SevenNet-0 (machine-learned potential) gives Cu2TlAlSe4 (I-42m) a volume of the unit cell (16 atoms) of 392.8 Å³. MACE-MPA-0 (machine-learned potential) gives GeSi7 (C2/m) a volume of the unit cell of 664.4 Å³ and a number of formula units Z of 4. r²SCAN+rVV10 predicts that C16H12FNO3 (P-1) has a volume of the unit cell (Z = 2) of 623.0 Å³. HSE06+D3(BJ) gives AlGaO3 (Cmc21) a volume of the unit cell of 193.6 Å³, a number of formula units Z of 4 and a volume per atom of 9.679 Å³. GGA-PBEsol predicts that GaAl2As3 (P3m1) has a volume of the unit cell of 137.1 Å³ and a number of formula units Z of 1. r²SCAN predicts that HgInAsSe (R3m) has a volume of the unit cell (hexagonal axes) of 348.8 Å³ and a number of atoms in the cell of 12. GGA-PBE gives Sc3Pb (Pm-3m) a volume of the unit cell of 95.28 Å³ and a number of atoms in the cell of 4. TM gives BaAu2Sn2 (P21/m) a volume of the unit cell (10 atoms) of 255.1 Å³. r²SCAN+rVV10 predicts that Ba6N3H2I (P-3m1) has a volume of the unit cell (12 atoms) of 312.6 Å³. r²SCAN gives Cu3Ir4O12 (Im-3) a volume of the unit cell of 400.5 Å³ and a number of formula units Z of 2. GGA-PBE gives Co9HgTlPb (I4mm) a volume of the unit cell (24 atoms) of 327.8 Å³. r²SCAN predicts that GdIn3 (Pm-3m) has a volume of the unit cell (Z = 1) of 99.36 Å³. MS-PBEl predicts that NbRhAl2 (Cmmm) has a volume of the unit cell of 119.7 Å³ and a number of atoms in the cell of 8. optB88-vdW predicts that Y2SnSe4 (C2/m) has a volume of the unit cell of 422.2 Å³, a number of formula units Z of 2 and a volume per atom of 30.16 Å³. r²SCAN+rVV10 gives Ac3Au3Sb4 (I-43d) a volume of the unit cell (40 atoms) of 1123 Å³. GGA-PBEsol predicts that LaY3Hf2Zr2O14 (C2/m) has a volume of the unit cell (Z = 2) of 577.1 Å³ and a volume per atom of 13.12 Å³. SevenNet-l3i5 (machine-learned potential) predicts that YPt2P2 (P4/nmm) has a volume of the unit cell of 172.2 Å³, a number of formula units Z of 2 and a volume per atom of 17.22 Å³. r²SCAN+U+rVV10 gives CsFeGeO4 (F-43m) a volume of the unit cell of 566.7 Å³, a number of atoms in the cell of 28 and a volume per atom of 20.24 Å³. r²SCAN+rVV10 predicts that K3YAs2S8 (C2/c) has a volume of the unit cell (Z = 4) of 1494 Å³. GGA-PBEsol predicts that BaAu2SiS3Se (P1) has a volume of the unit cell (8 atoms) of 194.9 Å³. GGA-PBEsol predicts that MgHfTe2 (P63/mmc) has a volume of the unit cell of 194.5 Å³, a number of formula units Z of 2 and a volume per atom of 24.31 Å³. PET-OMat-S (machine-learned potential) gives Pb2AlNbO6 (P4/mmm) a volume of the unit cell (10 atoms) of 126.7 Å³. r²SCAN predicts that In2WN4 (I-42d) has a volume of the unit cell of 426.7 Å³ and a number of atoms in the cell of 28. r²SCAN+U predicts that Ca4VF10 (C2/m) has a volume of the unit cell (Z = 2) of 390.9 Å³. WC gives L12 TaRh3 a volume of the unit cell of 57.37 Å³, a number of atoms in the cell of 4 and a volume per atom of 14.34 Å³. revPBE predicts that Rh (Fm-3m) has a volume of the unit cell of 56.94 Å³, a number of atoms in the cell of 4 and a volume per atom of 14.24 Å³. MACE-MPA-0 (machine-learned potential) predicts that In5GaP4Sb2 (Cm) has a volume of the unit cell of 683.0 Å³ and a number of formula units Z of 2. r²SCANh gives La17TmBi6O36 (P1) a volume of the unit cell of 1071 Å³ and a number of formula units Z of 1. r²SCAN+D3(BJ)-ATM gives Ba2TlTaO6 (Fm-3m) a volume of the unit cell of 595.7 Å³ and a number of formula units Z of 4. optPBE-vdW gives MgCdRh8Zn4Si2 (I4/mmm) a volume of the unit cell of 453.3 Å³ and a number of formula units Z of 2. GGA-PBEsol predicts that IrPt3 (P4/nmm) has a volume of the unit cell (Z = 2) of 118.3 Å³ and a volume per atom of 14.79 Å³. r²SCAN predicts that Hf3TiN2 (Amm2) has a volume of the unit cell of 175.2 Å³ and a number of formula units Z of 2.